DFT results

1. MnCoB3 (Cmcm): r²SCAN, harmonic maximum phonon frequency (r2SCAN) 892 cm⁻¹, r2SCAN frequency of the softest cell-doubling mode (imaginary shown as negative) 87 cm⁻¹, ratio of upper to lower edge energy of the lowest-energy phonon gap with the r2SCAN meta-GGA (taken as 1 if gapless) 1.25, CV per unit volume at 298 K (r²SCAN, harmonic) 3.601 MJ/(m³·K)
2. orthorhombic LaTe₃Y (Cmcm): r²SCAN, harmonic maximum phonon frequency (r2SCAN) 202 cm⁻¹, r2SCAN frequency of the softest cell-doubling mode (imaginary shown as negative) 15 cm⁻¹, ratio of upper to lower edge energy of the lowest-energy phonon gap with the r2SCAN meta-GGA (taken as 1 if gapless) 1, CV per unit volume at 298 K (r²SCAN, harmonic) 1.183 MJ/(m³·K)
3. triclinic Li₃Ni₇O₁₁Ti (P1): harmonic phonons (r²SCAN, with PBEsol+U's Born charges) maximum phonon frequency (r2SCAN) 637 cm⁻¹, r2SCAN frequency of the softest cell-doubling mode (imaginary shown as negative) 77 cm⁻¹, ratio of upper to lower edge energy of the lowest-energy phonon gap with the r2SCAN meta-GGA (taken as 1 if gapless) 1.03, CV per unit volume at 298 K (r²SCAN, harmonic) 3.71 MJ/(m³·K)